Simulation summary

We ran DFT (r2SCAN) on Co2FeGe (P4/mmm) and found that its bare conduction-electron plasma energy E$_p$ is 5.31 eV, its lowest bare plasma energy over all polarisations is 5.21 eV, its energy of the lowest-lying plasmon is 19.15 eV, its opaque-surface solar absorptance α$_{sol}$ is 44 %, its visible transmittance T$_{vis}$ at a film thickness of 10 nm is 17 % and its hyperbolic window width is 0.00 eV.
When Ag5 Au2 Zn4 (C2/m, monoclinic) is calculated with DFT (r2SCAN), the bare conduction-electron plasma energy E$_p$ is 7.71 eV, the lowest bare plasma energy over all polarisations is 7.03 eV, the quasi-static Q$_{LSPR}$ (−ε$_1$/ε$_2$) at 633 nm is 2.8, the opaque-surface solar absorptance α$_{sol}$ is 17 %, the visible transmittance T$_{vis}$ at a film thickness of 10 nm is 38 % and the hyperbolic window width is 0.00 eV.
We ran DFT (r2SCAN) on Ca1 Ir2 Nb1 Zr1 (I$\bar{4}$m2, tetragonal) and found that its bare conduction-electron plasma energy E$_p$ is 3.41 eV, its lowest bare plasma energy over all polarisations is 3.33 eV, its energy of the lowest-lying plasmon is 13.02 eV, its opaque-surface solar absorptance α$_{sol}$ is 51 %, its visible transmittance T$_{vis}$ at a film thickness of 10 nm is 36 % and its hyperbolic window width is 0.00 eV.
When Ge1 La3 Pd3 (Imm2, orthorhombic) is calculated with DFT (r2SCAN), the bare conduction-electron plasma energy E$_p$ is 2.76 eV, the lowest bare plasma energy over all polarisations is 2.23 eV, the energy of the lowest-lying plasmon is 11.10 eV, the quasi-static Q$_{LSPR}$ (−ε$_1$/ε$_2$) at 633 nm is 0.33, the opaque-surface solar absorptance α$_{sol}$ is 43 % and the visible transmittance T$_{vis}$ at a film thickness of 10 nm is 32 %.